DFT results

Task: estimate the revPBE result for Ti$_4$NbZr$_3$Si$_8$ (Pmm2).
Answer: volume of the unit cell (16 atoms) 262.6 Å³

Task: estimate the r²SCAN result for InRbSbH (P3m1).
Answer: volume of the unit cell 119.6 Å³, number of atoms in the cell 4 and volume per atom 29.91 Å³

Task: estimate the GGA-PBE result for Al$_2$Co$_6$Y$_3$ (Im$\bar{3}$m).
Answer: volume of the unit cell 703.1 Å³, number of atoms in the cell 44 and volume per atom 15.98 Å³

Task: estimate the HSEsol result for Mg3Sb2 (P-3m1).
Answer: volume of the unit cell (Z = 1) 127.8 Å³

Task: estimate the r²SCAN result for Nb$_3$SrO$_6$ (P6$_3$/mcm).
Answer: volume of the unit cell 282.8 Å³ and number of formula units Z 2

Task: estimate the HSE result for SrPb2SnTe4 (P2/m).
Answer: volume of the unit cell (8 atoms) 279.1 Å³

Task: estimate the PET-OMat-S (machine-learned potential) result for Al$_2$RhRu$_2$Ti (P4mm).
Answer: volume of the unit cell 83.81 Å³ and number of atoms in the cell 6

Task: estimate the r²SCAN result for ZrNb$_3$N$_4$ (Pm$\bar{3}$m).
Answer: volume of the unit cell (8 atoms) 90.06 Å³ and volume per atom 11.26 Å³

Task: estimate the r2SCANh result for WSnZnO$_6$ (Pbcn).
Answer: volume of the unit cell 403.6 Å³, number of atoms in the cell 36 and volume per atom 11.21 Å³

Q: What does r²SCAN give for AlWB MAB phase?
A: The volume of the unit cell (12 atoms) is 138.4 Å³ and the volume per atom is 11.53 Å³.

Task: estimate the GGA-PBE result for SnHfCu$_4$O$_8$ (P2/m).
Answer: volume of the unit cell 164.9 Å³, number of formula units Z 1 and volume per atom 11.78 Å³

Task: estimate the DFT-LDA result for Ti2Nb4C3 (P-3m1).
Answer: volume of the unit cell (9 atoms) 117.9 Å³ and volume per atom 13.10 Å³

Task: estimate the r2SCAN+D3(BJ) result for WTa$_2$S$_2$Se$_4$ (P3m1).
Answer: volume of the unit cell (Z = 1) 191.4 Å³ and volume per atom 21.27 Å³

Q: What does GGA-PBEsol give for NiCoP$_4$ (P2$_1$2$_1$2)?
A: The volume of the unit cell (12 atoms) is 157.3 Å³.

Q: What does r2SCAN+rVV10 give for Ca$_2$SBr$_2$ (R$\bar{3}$m)?
A: The volume of the unit cell (hexagonal axes) is 420.8 Å³, the number of formula units Z is 3 and the volume per atom is 28.05 Å³.

Q: What does CHGNet 0.3.0 (machine-learned potential) give for SnSiO4 (P-421m)?
A: The volume of the unit cell (12 atoms) is 121.8 Å³.